Calculated properties

CuAlGeS4 in I-4 | DFT-r2SCAN | vibrational entropy at 50 K: 17.5 J/(mol K) | vibrational entropy at 100 K: 56.7 J/(mol K) | vibrational entropy at 200 K: 130.9 J/(mol K) | vibrational entropy at 298 K: 187.6 J/(mol K) | vibrational entropy at 600 K: 301.0 J/(mol K) | vibrational entropy at 1000 K: 387.8 J/(mol K)
In6MoO12 in R-3 | DFT-r2SCAN | vibrational entropy at 50 K: 32 J/(mol K) | vibrational entropy at 100 K: 112 J/(mol K) | vibrational entropy at 200 K: 274 J/(mol K) | vibrational entropy at 298 K: 408 J/(mol K) | vibrational entropy at 600 K: 697 J/(mol K) | vibrational entropy at 1000 K: 931 J/(mol K)
CoFeF4 in P21/c | r²SCAN+U | vibrational entropy at 50 K: 8.4 J/(mol K) | vibrational entropy at 100 K: 36.6 J/(mol K) | vibrational entropy at 200 K: 96.6 J/(mol K) | vibrational entropy at 298 K: 144.0 J/(mol K) | vibrational entropy at 600 K: 240.6 J/(mol K) | vibrational entropy at 1000 K: 315.0 J/(mol K)
TmPS in Pnma | DFT-r2SCAN | vibrational entropy at 50 K: 7.5 J/(mol K) | vibrational entropy at 100 K: 25.8 J/(mol K) | vibrational entropy at 200 K: 60.6 J/(mol K) | vibrational entropy at 298 K: 86.1 J/(mol K) | vibrational entropy at 600 K: 135.6 J/(mol K) | vibrational entropy at 1000 K: 173.1 J/(mol K)
ZrFeRhAl in F-43m | DFT-r2SCAN | vibrational entropy at 50 K: 4.4 J/(mol K) | vibrational entropy at 100 K: 25.2 J/(mol K) | vibrational entropy at 200 K: 71.6 J/(mol K) | vibrational entropy at 298 K: 106.4 J/(mol K) | vibrational entropy at 600 K: 172.8 J/(mol K) | vibrational entropy at 1000 K: 222.8 J/(mol K)
NaErO2 in C2/c | DFT-r2SCAN | vibrational entropy at 50 K: 6.0 J/(mol K) | vibrational entropy at 100 K: 22.8 J/(mol K) | vibrational entropy at 200 K: 60.4 J/(mol K) | vibrational entropy at 298 K: 91.6 J/(mol K) | vibrational entropy at 600 K: 154.8 J/(mol K) | vibrational entropy at 1000 K: 204.4 J/(mol K)
SrLu2O4 in Fd-3m | DFT-r2SCAN | vibrational entropy at 50 K: 14.7 J/(mol K) | vibrational entropy at 100 K: 47.6 J/(mol K) | vibrational entropy at 200 K: 113.4 J/(mol K) | vibrational entropy at 298 K: 166.6 J/(mol K) | vibrational entropy at 600 K: 277.2 J/(mol K) | vibrational entropy at 1000 K: 363.3 J/(mol K)
InVF4 in C2/c | r²SCAN+U | vibrational entropy at 50 K: 24.0 J/(mol K) | vibrational entropy at 100 K: 61.8 J/(mol K) | vibrational entropy at 200 K: 126.6 J/(mol K) | vibrational entropy at 298 K: 175.2 J/(mol K) | vibrational entropy at 600 K: 271.2 J/(mol K) | vibrational entropy at 1000 K: 346.2 J/(mol K)
YNiAl2 in Cmcm | DFT-r2SCAN | vibrational entropy at 50 K: 6.4 J/(mol K) | vibrational entropy at 100 K: 28.8 J/(mol K) | vibrational entropy at 200 K: 75.2 J/(mol K) | vibrational entropy at 298 K: 109.6 J/(mol K) | vibrational entropy at 600 K: 175.6 J/(mol K) | vibrational entropy at 1000 K: 225.6 J/(mol K)
C3F4 in Pbcn | r²SCAN+rVV10 | vibrational entropy at 50 K: 18.9 J/(mol K) | vibrational entropy at 100 K: 49.0 J/(mol K) | vibrational entropy at 200 K: 98.0 J/(mol K) | vibrational entropy at 298 K: 135.8 J/(mol K) | vibrational entropy at 600 K: 223.3 J/(mol K) | vibrational entropy at 1000 K: 300.3 J/(mol K)
alpha-MnSe | DFT-r2SCAN | vibrational entropy at 50 K: 9.4 J/(mol K) | vibrational entropy at 100 K: 29.8 J/(mol K) | vibrational entropy at 200 K: 59.6 J/(mol K) | vibrational entropy at 298 K: 78.4 J/(mol K) | vibrational entropy at 600 K: 112.6 J/(mol K) | vibrational entropy at 1000 K: 138.0 J/(mol K) [expt.: standard entropy 90.8 J/(mol K) (α (B1), 298 K)]
rock salt MnTe | r²SCAN+rVV10 | vibrational entropy at 50 K: 14.2 J/(mol K) | vibrational entropy at 100 K: 37.8 J/(mol K) | vibrational entropy at 200 K: 68.8 J/(mol K) | vibrational entropy at 298 K: 88.0 J/(mol K) | vibrational entropy at 600 K: 122.4 J/(mol K) | vibrational entropy at 1000 K: 147.8 J/(mol K) [expt.: MnTe (P63/mmc): standard entropy 22.4 cal/(mol K) (polycrystal, 298.1 K, heat capacity extrapolated below 54 K, low-temperature calorimetry)]
ordered CdTe0.25Se0.75 in Pmm2 | r²SCAN+rVV10 | vibrational entropy at 50 K: 18.4 J/(mol K) | vibrational entropy at 100 K: 39.8 J/(mol K) | vibrational entropy at 200 K: 69.6 J/(mol K) | vibrational entropy at 298 K: 88.6 J/(mol K) | vibrational entropy at 600 K: 122.8 J/(mol K) | vibrational entropy at 1000 K: 148.2 J/(mol K)
Fe11O12 in P-1 | r²SCAN+U | vibrational entropy at 50 K: 18 J/(mol K) | vibrational entropy at 100 K: 101 J/(mol K) | vibrational entropy at 200 K: 306 J/(mol K) | vibrational entropy at 298 K: 478 J/(mol K) | vibrational entropy at 600 K: 840 J/(mol K) | vibrational entropy at 1000 K: 1125 J/(mol K)
Mg2InSbN4 in Pmn21 | DFT-r2SCAN | vibrational entropy at 50 K: 8.0 J/(mol K) | vibrational entropy at 100 K: 32.0 J/(mol K) | vibrational entropy at 200 K: 88.0 J/(mol K) | vibrational entropy at 298 K: 140.0 J/(mol K) | vibrational entropy at 600 K: 256.8 J/(mol K) | vibrational entropy at 1000 K: 352.8 J/(mol K)
IrCuAl2 in Cmme | DFT-r2SCAN | vibrational entropy at 50 K: 7.2 J/(mol K) | vibrational entropy at 100 K: 29.6 J/(mol K) | vibrational entropy at 200 K: 74.0 J/(mol K) | vibrational entropy at 298 K: 107.6 J/(mol K) | vibrational entropy at 600 K: 173.2 J/(mol K) | vibrational entropy at 1000 K: 223.2 J/(mol K)
Ta2S in Pbcm | DFT-r2SCAN | vibrational entropy at 50 K: 8.7 J/(mol K) | vibrational entropy at 100 K: 30.0 J/(mol K) | vibrational entropy at 200 K: 67.2 J/(mol K) | vibrational entropy at 298 K: 93.3 J/(mol K) | vibrational entropy at 600 K: 143.4 J/(mol K) | vibrational entropy at 1000 K: 180.9 J/(mol K)
CaNiP4O12 in C2/c | r²SCAN+U | vibrational entropy at 50 K: 20 J/(mol K) | vibrational entropy at 100 K: 72 J/(mol K) | vibrational entropy at 200 K: 187 J/(mol K) | vibrational entropy at 298 K: 286 J/(mol K) | vibrational entropy at 600 K: 522 J/(mol K) | vibrational entropy at 1000 K: 727 J/(mol K)
CdSeO4·H2O in P21/c | DFT-r2SCAN | vibrational entropy at 50 K: 18.9 J/(mol K) | vibrational entropy at 100 K: 54.0 J/(mol K) | vibrational entropy at 200 K: 117.9 J/(mol K) | vibrational entropy at 298 K: 169.2 J/(mol K) | vibrational entropy at 600 K: 283.5 J/(mol K) | vibrational entropy at 1000 K: 380.7 J/(mol K)
NaHgF3 in P213 | DFT-r2SCAN | vibrational entropy at 50 K: 21.0 J/(mol K) | vibrational entropy at 100 K: 55.5 J/(mol K) | vibrational entropy at 200 K: 116.5 J/(mol K) | vibrational entropy at 298 K: 160.0 J/(mol K) | vibrational entropy at 600 K: 243.0 J/(mol K) | vibrational entropy at 1000 K: 306.0 J/(mol K)
Am4OBr6 in P63mc | r²SCAN+rVV10 | vibrational entropy at 50 K: 110 J/(mol K) | vibrational entropy at 100 K: 242 J/(mol K) | vibrational entropy at 200 K: 408 J/(mol K) | vibrational entropy at 298 K: 513 J/(mol K) | vibrational entropy at 600 K: 701 J/(mol K) | vibrational entropy at 1000 K: 840 J/(mol K)
chalcopyrite BeSnP2 | DFT-r2SCAN | vibrational entropy at 50 K: 7.2 J/(mol K) | vibrational entropy at 100 K: 24.0 J/(mol K) | vibrational entropy at 200 K: 59.6 J/(mol K) | vibrational entropy at 298 K: 89.6 J/(mol K) | vibrational entropy at 600 K: 151.6 J/(mol K) | vibrational entropy at 1000 K: 200.8 J/(mol K)
Cu2InBS4 in I-4 | DFT-r2SCAN | vibrational entropy at 50 K: 24.0 J/(mol K) | vibrational entropy at 100 K: 71.2 J/(mol K) | vibrational entropy at 200 K: 154.4 J/(mol K) | vibrational entropy at 298 K: 218.4 J/(mol K) | vibrational entropy at 600 K: 345.6 J/(mol K) | vibrational entropy at 1000 K: 444.8 J/(mol K)
MgSb2F12 in P-1 | r²SCAN+rVV10 | vibrational entropy at 50 K: 32 J/(mol K) | vibrational entropy at 100 K: 100 J/(mol K) | vibrational entropy at 200 K: 237 J/(mol K) | vibrational entropy at 298 K: 345 J/(mol K) | vibrational entropy at 600 K: 574 J/(mol K) | vibrational entropy at 1000 K: 758 J/(mol K)